Within r²SCAN, a-Cu51La49 (at.%) (remark: a learned potential made the glass; not converged) is found to have a 300 K thermopower of 1.1 μV/K.